{"compound": "Co2Ni2GeSi", "space_group": "P4mm", "method": "DFT-PBEsol", "bulk modulus B [GPa]": 204}
{"compound": "MgMo2Ir3", "space_group": "P4/mmm, No. 123", "method": "DFT-r2SCAN", "bulk modulus B [GPa]": 239}
{"compound": "Sc4Mg5Ni2", "space_group": "P2/m, No. 10", "method": "DFT-r2SCAN", "bulk modulus B [GPa]": 52}
{"compound": "Pb3Cu2O4", "space_group": "P4/mnc, No. 128", "method": "r2SCAN+U", "bulk modulus B [GPa]": 34}
{"compound": "GdTiNbO6", "space_group": "Pna21", "method": "DFT-r2SCAN", "bulk modulus B [GPa]": 185}
{"compound": "Zn5S2Se2Te", "space_group": "Imm2, No. 44", "method": "PET-MAD-S 1.6 (machine-learned potential)", "bulk modulus B [GPa]": 63}
{"compound": "PuOs2", "space_group": "Fd-3m, No. 227", "method": "DFT-PBEsol", "bulk modulus B [GPa]": 238}
{"compound": "Cu2Ta4O11", "space_group": "P2/c, No. 13", "method": "r2SCAN+U", "bulk modulus B [GPa]": 192}
{"compound": "InN", "space_group": "P42/mnm, No. 136", "method": "DFT-PBEsol", "bulk modulus B [GPa]": 125, "experimental value": "InN (wurtzite, P63mc): bulk modulus 125 GPa (X-ray diffraction)"}
{"compound": "CaLu2S4", "space_group": "Pnma, No. 62", "method": "DFT-r2SCAN", "bulk modulus B [GPa]": 71}
{"compound": "ZrTa2Al4", "space_group": "I4/mmm, No. 139", "method": "SevenNet-0 (machine-learned potential)", "bulk modulus B [GPa]": 130}
{"compound": "CsBF4", "space_group": "Pnma, No. 62", "method": "DFT-r2SCAN", "bulk modulus B [GPa]": 16}
{"compound": "Sc4FeSb", "space_group": "C2/c, No. 15", "method": "DFT-r2SCAN", "bulk modulus B [GPa]": 64}
{"compound": "Hg2MoO3(SeO3)", "space_group": "Pbcm, No. 57", "method": "DFT-r2SCAN", "bulk modulus B [GPa]": 51}
{"compound": "NbMo2Si6", "space_group": "C222, No. 21", "method": "DFT-r2SCAN", "bulk modulus B [GPa]": 207}
{"compound": "Nb4MoRu3", "space_group": "Pmmm, No. 47", "method": "DFT-r2SCAN", "bulk modulus B [GPa]": 242}
{"compound": "NiPd4Pt8Al", "space_group": "R-3m, No. 166", "method": "DFT-r2SCAN", "bulk modulus B [GPa]": 229}
{"compound": "Ba2SnS4", "space_group": "Pna21", "method": "r2SCAN+rVV10", "bulk modulus B [GPa]": 36}
{"compound": "Zn13Al16", "space_group": "I-43m, No. 217", "method": "DFT-r2SCAN", "bulk modulus B [GPa]": 81}
{"compound": "Sr2N2F", "space_group": "C2/c, No. 15", "method": "DFT-r2SCAN", "bulk modulus B [GPa]": 56}
{"compound": "SrCeGd11Cu3O24", "space_group": "P1, No. 1", "method": "DFT-r2SCAN", "bulk modulus B [GPa]": 133}
{"compound": "Ba2Cu3AgO4", "space_group": "C2/m, No. 12", "method": "DFT-PBEsol", "bulk modulus B [GPa]": 73}
{"compound": "Mg3CdO4", "space_group": "C2/m", "method": "DFT-PBEsol", "bulk modulus B [GPa]": 151}
{"compound": "Cu2AuF8", "space_group": "P-1, No. 2", "method": "r2SCAN+rVV10", "bulk modulus B [GPa]": 42}